Simulation summary

- EuMg7Ga8Al8O32 (C2): r²SCAN (remark: the magnetic order is undecided) total spin moment per formula unit 6.80 μB
- L21 MnCo2Si: LDA total spin moment per formula unit 4.99 μB
- Ni2MnFe (Pmmm): GGA-PBEsol (remark: doubtful; another spin order may be lower) total spin moment per formula unit 4.33 μB
- MnCo3Ga4 (P4/mmm): rVV10 total spin moment per formula unit 2.41 μB
- LaEu2Pt3Pb3 (Amm2): r²SCAN total spin moment per formula unit 0.00 μB
- tetragonal Pb2CoMgO4 (P4/mmm): GGA-PBEsol (remark: another spin order may be lower) total spin moment per formula unit 0.56 μB
- orthorhombic TiGeTeSe2 (Pnma): r2SCAN+D4 total spin moment per formula unit 0.00 μB
- YNi2Si3 (I4/mmm): r²SCAN total spin moment per formula unit 0.00 μB
- TiWAl4 (F222): GGA-PBEsol total spin moment per formula unit 0.26 μB
- orthorhombic Zr2NbSi2 (Cmmm): r²SCAN total spin moment per formula unit 0.00 μB
- monoclinic Rb2PdBr4 (C2/m): r²SCAN total spin moment per formula unit 0.00 μB
- monoclinic CuFeCl6 (P2/m): r2SCAN+U total spin moment per formula unit 0.00 μB
- trigonal Rb2RhF6 (P-3m1): r²SCAN total spin moment per formula unit 0.00 μB
- tetragonal Rb2Li3InS4 (P4222): r²SCAN total spin moment per formula unit 0.00 μB
- tetragonal Al4Si (I4/m): r²SCAN total spin moment per formula unit 0.00 μB
- monoclinic La8CoIrAu2 (P2/m): r²SCAN total spin moment per formula unit 0.00 μB
- cubic LiNbCoGa (F-43m): r²SCAN total spin moment per formula unit 0.00 μB
- chalcopyrite LiInTe2 (I-42d): r²SCAN total spin moment per formula unit 0.00 μB
- monoclinic Zn24Ga24PO24N23 (Cm): r²SCAN total spin moment per formula unit 0.00 μB
- trigonal ScTi15N16S8 (P3m1): r²SCAN total spin moment per formula unit 0.00 μB
- CsKSn2Sb2 (P3m1): r2SCAN+rVV10 total spin moment per formula unit 0.00 μB
- InSn2S4 (Cmmm): r²SCAN total spin moment per formula unit 0.00 μB
- K3Gd3P4S16 (C2/c): r2SCAN+rVV10 total spin moment per formula unit 21.00 μB
- WN (Pm-3m): r²SCAN total spin moment per formula unit 0.00 μB
- fluorite-type PtAl2 (Fm-3m): r²SCAN total spin moment per formula unit 0.00 μB
- tetragonal Cu2FeCrS4 (I-4): r²SCAN total spin moment per formula unit 2.0 μB
- cubic Sr2Ta2O7 (Fd-3m): r²SCAN total spin moment per formula unit 0.00 μB
- GdSbO4 (P2/c): HSE12s (remark: another spin order may be lower) total spin moment per formula unit 7.00 μB
- monoclinic CoIrPt2Cu2 (C2/m): PBEsol+SOC (remark: another spin order may be lower) total spin moment per formula unit 2.42 μB
- MnFeF6 (I4/mmm): r2SCAN+U total spin moment per formula unit 0.00 μB
- tetragonal Co2P (P4/nmm): r²SCAN total spin moment per formula unit 0.00 μB
- Ca6Bi3O (Cmc21): r2SCAN+rVV10 (remark: the magnetic order is undecided) total spin moment per formula unit 0.57 μB